compound & symmetry & theory & colour CIELAB (L*) & colour CIELAB (a*) & colour CIELAB (b*) & colour CIELAB (C*) \\
\hline
Mg4Co7P6 & Im-3m & DFT-r2SCAN & 79 & -2 & 4 & 4 \\
Ag-Au-Bi compound Ag$_6$AuBi & P4/mmm, No. 123 & DFT-r2SCAN & 87 & 3 & 8 & 9 \\
Ca2Pd6SiB & R-3m & DFT-r2SCAN & 79 & -5 & 4 & 6 \\
hafnium zirconium nitride HfZr$_2$N$_3$ & Immm, No. 71 & DFT-r2SCAN & 97 & -2 & 7 & 8 \\
Pt-Au-Zn compound Pt$_2$AuZn$_5$ & I4/mmm, No. 139 & DFT-r2SCAN & 89 & -4 & 22 & 23 \\
Sc-Ni-Ag compound Sc$_2$NiAg & P4/mmm, No. 123 & DFT-r2SCAN & 66 & 6 & -1 & 6 \\
cesium silver calcium bromide Cs$_3$Ag$_2$CaBr$_9$ & P$\bar{3}$m1, No. 164 & r2SCAN+rVV10 & 39 & 33 & 29 & 44 \\
copper palladium telluride CuPdTe$_3$ & P2$_1$/m, No. 11 & r2SCAN+rVV10 & 85 & -2 & 6 & 6 \\